Computed values

Crystal	Space group	System	Theory	Remark	Result	observed
gamma-CuBr	-	-	a model fitted to full electron-phonon transport (PBEsol, on bands fitted to HSE06's, with spin-orbit coupling)	-	optimised power factor S²σ for hole doping (directional mean, model calibrated on full matrix elements) 13 μW/(cm K²)	-
MgCd2HgSe4	Pmm2	-	PBEsol+U	-	cell volume per atom 27.9 Å³ per atom	-
MgGeP2O8	C2/m	-	PBEsol	-	cell volume per atom 10.6 Å³ per atom	-
Ag2GaBSe4	I-4	-	r2SCAN	-	crystallographic density Dx 5.79 g/cm3; ΔE vs. competing phases 29 meV per atom; cohesion energy 3.44 eV atom⁻¹	-
antiperovskite Ba3SnO	Pm-3m	-	HSE06 with spin–orbit coupling	-	intrinsic Seebeck coefficient at 300 K -2 μV K⁻¹; intrinsic Seebeck coefficient at 600 K 20 μV K⁻¹; intrinsic Seebeck coefficient at 900 K 28 μV K⁻¹	-
C13H15N2O5PS	P-1	-	r2SCAN+rVV10	-	conduction-band effective mass at 7° from the a axis 6.6 m₀; electron effective mass at 11° from the normal to the ac plane 19 m₀	-
In	Cmce	-	r2SCAN	-	interband part of Im ε(ω) at a photon energy of 0.5 eV 63; interband part of Im ε(ω) at a photon energy of 0.75 eV 46; interband part of Im ε(ω) at a photon energy of 1 eV 40; interband part of Im ε(ω) at a photon energy of 1.25 eV 34; interband part of Im ε(ω) at a photon energy of 1.5 eV 33; interband part of Im ε(ω) at a photon energy of 2 eV 52	-
SiO2	P6_322	-	HSE06+BSE	-	exciton binding energy (lowest direct state) 1.323 eV; BSE refractive index at 589 nm 1.503	SiO2 (quartz): refractive index 1.544 (at 589 nm, single tabulated index); SiO2 (α-quartz, P3121): exciton binding energy 0.6 eV (single crystal, approximate, absorption edge minus first exciton peak)
Cs2AuBi	Cmcm	-	HSE06	-	lattice parameter along the a axis 11.95 Å; lattice parameter b 8.109 Å; lattice constant c 7.496 Å; crystallographic density Dx 6.145 g/cm3; ⟨dNN⟩ 3.237 Å; smallest first-neighbour distance of bismuth 2.747 Å	-
rhombohedral YOF	R-3m	Y_i, under the most favorable growth conditions for the defect	r2SCAN with HSE06 band edges	further charges may be stable	defect formation energy of the +3 charge state for EF at the valence band edge -8.95 eV; defect formation energy of the +2 charge state for EF at the valence band edge -4.75 eV; defect formation energy of the +1 charge state for EF at the valence band edge 0.46 eV; defect formation energy of the 0 charge state for EF at the valence band edge 5.54 eV; defect formation energy of the -1 charge state for EF at the valence band edge 11.50 eV	-
C16H14Br2CuN2O4	C2/c	-	r2SCAN+rVV10	-	N 2p orbital occupancy per atom 3.2; occupied N 2p band center relative to the valence band maximum -5.83 eV; H 1s orbital occupancy per atom 0.7; occupied H 1s band center relative to the valence band maximum -6.54 eV; Cu 3d orbital occupancy per atom 9.3; occupied Cu 3d band center relative to the valence band maximum -2.70 eV	-
a-La25Ta10.7O64.3	-	-	r2SCAN+rVV10	a learned potential made the glass; this method failed its lab check; its conductivities tend to be low	thermal conductivity at 300 K from Allen-Feldman theory 0.710 W/mK; thermal diffusivity (300 K) 0.323 mm²/s	-
RuZn2Ga	P2_1/m	-	r2SCAN	metallic, and in good metals electrons carry most of the heat	B/G ratio 2.65; longitudinal acoustic velocity 4.91 km s⁻¹; transverse acoustic velocity 2.46 km s⁻¹; average sound speed v_avg 2.76 km s⁻¹; TD 342 K; κL,min 0.95 W/mK	-
BaCaMgIn	F-43m	-	r2SCAN	-	interband part of Im ε(ω) at a photon energy of 0.5 eV 48; interband part of Im ε(ω) at a photon energy of 0.75 eV 28; interband part of Im ε(ω) at a photon energy of 1 eV 24; interband part of Im ε(ω) at a photon energy of 1.25 eV 19; interband part of Im ε(ω) at a photon energy of 1.5 eV 19; interband part of Im ε(ω) at a photon energy of 2 eV 18	-
CsUS3	Pm-3m	-	HSE06	-	calculated smallest direct gap 1.54 eV	-
Sc3VRu4	R-3m	biaxial ε∥ = -1.5%, (0001) plane	PBEsol	-	N(E) within ~0.2 eV of EF 0.557 states/eV per atom; strain energy 6.108 meV per atom; half-trace of the in-plane stress tensor (compression negative) -4.266 GPa	-